DFT results

At the revPBE level, GaAlAs2 (space group P3m1) shows a unit-cell volume of 290.6 Å³, a number of formula units Z of 3 and a volume per atom of 24.22 Å³.
According to r2SCAN+rVV10, InSn$_4$Bi$_4$Sb$_3$ (space group P3m1, No. 156) has a unit-cell volume of 370.4 Å³ and a number of formula units Z of 1.
According to EAM (force field), PdCo3 (space group R-3m) has a unit-cell volume (hexagonal axes, 12 atoms) of 147.4 Å³ and a volume per atom of 12.28 Å³.
At the HSE06+D3 level, KCu4AsS4 (space group P21) shows a unit-cell volume (Z = 2) of 370.2 Å³.
At the PET-OMAD-S (machine-learned potential) level, KAuC2 (space group P4/mmm) shows a unit-cell volume of 92.39 Å³ and a number of atoms in the cell of 4.
According to GFN1-xTB (tight binding), TiVC2 (space group R-3m) has a unit-cell volume (hexagonal axes) of 109.1 Å³, a number of atoms in the cell of 12 and a volume per atom of 9.088 Å³.
At the rVV10 level, Pt$_4$S$_3$Se$_3$Te$_2$ (space group Cm, No. 8) shows a unit-cell volume of 525.7 Å³ and a number of formula units Z of 2.
At the PBEsol level, Nb3W3Co6Ni (space group Cm) shows a unit-cell volume of 333.1 Å³ and a number of formula units Z of 2.
According to PBE, Mg$_3$AsSb (space group Pmm2, No. 25) has a unit-cell volume of 134.8 Å³ and a number of atoms in the cell of 5.
At the r2SCAN level, Ta$_2$Nb$_{10}$RhAu$_3$ (space group Pmmm, No. 47) shows a unit-cell volume (16 atoms) of 281.1 Å³.
According to r2SCAN+U, Sr$_2$AgFeO$_6$ (space group I4/m, No. 87) has a unit-cell volume (20 atoms) of 244.2 Å³ and a volume per atom of 12.21 Å³.
According to HISS, CrMnAl (space group I4mm, No. 107) has a unit-cell volume (Z = 2) of 69.25 Å³.